Simulation summary

crystal & space group & system & experimental value & functional & remark & result \\
\hline
Hg2S5Se3Zn6 & P3m1 & - & - & DFT-r2SCAN & - & hole mass (harmonic mean over directions) 0.272 m_e \\
InPSi & R3m & - & - & BLYP & - & hole mass (harmonic mean over directions) 0.126 m_e \\
AgCl2CsILi & P21 & - & - & DFT-PBEsol & doubtful & hole mass (harmonic mean over directions) 1.763 m_e \\
C22H24S2 & P-1 & - & - & r2SCAN+D4 & doubtful & hole mass (harmonic mean over directions) 3.577 m_e \\
CsCl-type SrSe & Pm-3m & - & - & DFT-r2SCAN & - & hole mass (harmonic mean over directions) 0.367 m_e \\
Cl4KRbRuS2 & I-4m2 & - & - & SCAN+rVV10 & - & hole mass (harmonic mean over directions) 0.956 m_e \\
BaSb2Sr2 & P-3m1 & - & - & DFT (LDA) & doubtful: the gap is so narrow that the bands may be inverted & hole mass (harmonic mean over directions) 0.224 m_e \\
Ba2CdO3 & I4/mmm & on the lattice of Sr2CdO3 & - & DFT-r2SCAN & doubtful & hole mass (harmonic mean over directions) 0.891 m_e \\
Pb4S3Se2Sr & Immm & - & - & DFT-r2SCAN & - & hole mass (harmonic mean over directions) 0.202 m_e; highest zone-centre vibration of the computed cell 224.6 cm⁻¹; energy of mixing from SrPb4Se5 and SrPb4S5 in the Immm structure 15.25 meV/atom \\
MgS2Sr & P4/mmm & - & - & DFT-r2SCAN & - & hole mass (harmonic mean over directions) 0.497 m_e \\
BP & P63/mmc & +0.75% biaxial strain in the (0001) plane & - & r2SCAN+rVV10 & - & hole mass (harmonic mean over directions) 0.366 m_e; energy relative to the unstrained cell 2.880 meV/atom; mean in-plane stress, positive in tension 3.556 GPa \\
BrCaNSr & R3m & - & - & DFT-r2SCAN & doubtful & hole mass (harmonic mean over directions) 2.725 m_e \\
CaO3Zr & Cmcm & - & CaO3Zr (Pnma): Young's modulus = 180 GPa (ceramic) & HISS+SOC & - & hole mass (harmonic mean over directions) 0.941 m_e; shear modulus (Hill average) 72.27 GPa; Young's modulus (Hill average) 187.2 GPa; Poisson's ratio (Hill average) 0.295; longitudinal speed of sound in a polycrystal 7.232 km/s; transverse speed of sound in a polycrystal 3.898 km/s \\
AgScSe2 & P2/m & - & - & TASK & - & hole mass (harmonic mean over directions) 0.357 m_e \\
I6Rb3Y & R-3 & - & - & DFT-HSE06 & doubtful & hole mass (harmonic mean over directions) 1.030 m_e \\
GaIn2N5Sc2 & R3m & at 10 GPa & - & DFT-PBEsol & doubtful & hole mass (harmonic mean over directions) 0.439 m_e \\
Cl5LiSn2 & P1 & - & - & DFT-PBEsol & doubtful & hole mass (harmonic mean over directions) 1.034 m_e \\
Be3HgSe7Zn3 & R3m & - & - & DFT-r2SCAN & - & hole mass (harmonic mean over directions) 0.517 m_e \\
GaLiS2 & P-4m2 & - & - & MGGAC & doubtful & hole mass (harmonic mean over directions) 0.796 m_e \\
F6NO2Ru & Cmmm & - & - & rVV10 & doubtful & hole mass (harmonic mean over directions) 5.627 m_e \\
Ge2O8SiSn & Immm & - & - & TM & - & hole mass (harmonic mean over directions) 1.351 m_e \\
C6H4BCl3N2Se & C2/m & at 6 GPa & - & DFT (LDA) & - & hole mass (harmonic mean over directions) 1.283 m_e \\
MgZn4Te3Se2 & P1 & - & - & HLE16 & - & hole mass (harmonic mean over directions) 0.480 m_e \\
MgSe4SiTl2 & I-42m & - & - & SCAN+rVV10 & - & hole mass (harmonic mean over directions) 0.583 m_e \\